Calculated properties

orthorhombic Fe2PtCu (Cmmm) | r2SCAN | energy above the hull (EAH): 66 meV atom⁻¹ | crystal binding energy relative to isolated atoms: 4.85 eV/atom | density of states at the Fermi energy: 0.50 per eV per atom | unrenormalised electronic heat capacity coefficient: 4.76 mJ/(mol K²) | crystal density: 11.84 g/cm^3 | E_form (SOC): -0.123 eV/atom
tetragonal BaNi2P4 | PBEsol+DMFT | Sommerfeld coefficient: 7.329 mJ/(mol K²)
Ca2Ir5InB2 (P4/mbm) | r2SCAN | energy above the hull (EAH): 70 meV atom⁻¹ | crystal binding energy relative to isolated atoms: 5.99 eV/atom | density of states at the Fermi energy: 0.25 per eV per atom | unrenormalised electronic heat capacity coefficient: 5.9 mJ/(mol K²) | crystal density: 13.25 g/cm^3 | E_form (SOC): -0.507 eV/atom
tetragonal YScRh4Ga2 (P4/mmm) | r2SCAN | energy above the hull (EAH): 37 meV atom⁻¹ | crystal binding energy relative to isolated atoms: 5.38 eV/atom | density of states at the Fermi energy: 0.15 per eV per atom | unrenormalised electronic heat capacity coefficient: 2.80 mJ/(mol K²) | crystal density: 9.10 g/cm^3
rhombohedral Li8PtO6 (R-3) | r2SCAN | constant-volume heat capacity at 50 K: 16 J/(mol K) | constant-volume heat capacity at 100 K: 69 J/(mol K) | constant-volume heat capacity at 200 K: 190 J/(mol K) | constant-volume heat capacity at 298 K: 264 J/(mol K) | constant-volume heat capacity at 600 K: 340 J/(mol K) | constant-volume heat capacity at 1000 K: 362 J/(mol K)
tetragonal WPd5Cu4 (P4/mmm) | r2SCAN | energy above the hull (EAH): 32 meV atom⁻¹ | crystal binding energy relative to isolated atoms: 4.48 eV/atom | density of states at the Fermi energy: 0.50 per eV per atom | unrenormalised electronic heat capacity coefficient: 11.8 mJ/(mol K²) | crystal density: 11.84 g/cm^3 | E_form (SOC): -0.076 eV/atom
hexagonal V4PbC2As (P-6m2), on the lattice of V4GaC2As | PBEsol+DMFT | Sommerfeld coefficient: 12.680 mJ/(mol K²)
tetragonal ZrV4Mn5 (P4/mmm) | r2SCAN | energy above the hull (EAH): 17 meV atom⁻¹ | crystal binding energy relative to isolated atoms: 4.24 eV/atom | density of states at the Fermi energy: 0.65 per eV per atom | unrenormalised electronic heat capacity coefficient: 15.2 mJ/(mol K²) | crystal density: 6.54 g/cm^3
(10-11)-oriented rhombohedral KRuO3 surface (R-3m), 8.9 Å film | PBEsol+DMFT | Sommerfeld coefficient: 6.130 mJ/(mol K²)
Ti2VMo5 (I4/mmm) | r2SCAN | energy above the hull (EAH): 69 meV atom⁻¹ | crystal binding energy relative to isolated atoms: 5.35 eV/atom | density of states at the Fermi energy: 1.09 per eV per atom | unrenormalised electronic heat capacity coefficient: 20.56 mJ/(mol K²) | crystal density: 8.52 g/cm^3
rhombohedral AgInSe2 (R-3m) | r2SCAN | vib. entropy (50 K): 34.0 J/(mol K) | vib. entropy (100 K): 82.0 J/(mol K) | vib. entropy (200 K): 144.4 J/(mol K) | vib. entropy (298 K): 182.8 J/(mol K) | vib. entropy (600 K): 251.6 J/(mol K) | vib. entropy (1000 K): 302.4 J/(mol K)
tetragonal Y5Pd2Ga (I4/mcm) | r2SCAN | energy above the hull (EAH): 29 meV atom⁻¹ | crystal binding energy relative to isolated atoms: 4.60 eV/atom | density of states at the Fermi energy: 0.96 per eV per atom | unrenormalised electronic heat capacity coefficient: 18.16 mJ/(mol K²) | crystal density: 6.02 g/cm^3
monoclinic VMoO2 (Pc) | r2SCAN+U | vib. entropy (50 K): 4.4 J/(mol K) | vib. entropy (100 K): 19.2 J/(mol K) | vib. entropy (200 K): 52.0 J/(mol K) | vib. entropy (298 K): 80.4 J/(mol K) | vib. entropy (600 K): 141.6 J/(mol K) | vib. entropy (1000 K): 190.4 J/(mol K)
Au5Zn8 | r2SCAN | relative formation volume ΔVf/V_elements: -0.955 % | heat of formation (ΔH_form): -230 kJ/mol | energy above the convex hull of competing phases: 22 kJ/mol | modulus of elasticity in tension: 145 GPa | K: 127 GPa | modulus of rigidity: 55 GPa
tetragonal NbV5Rh2 (P-4m2) | r2SCAN | energy above the hull (EAH): 35 meV atom⁻¹ | crystal binding energy relative to isolated atoms: 5.41 eV/atom | density of states at the Fermi energy: 0.55 per eV per atom | unrenormalised electronic heat capacity coefficient: 10.32 mJ/(mol K²) | crystal density: 8.19 g/cm^3
monoclinic Sc2Mg (C2/m) | r2SCAN | energy above the hull (EAH): 27 meV atom⁻¹ | crystal binding energy relative to isolated atoms: 3.26 eV/atom | density of states at the Fermi energy: 0.80 per eV per atom | unrenormalised electronic heat capacity coefficient: 5.64 mJ/(mol K²) | crystal density: 2.60 g/cm^3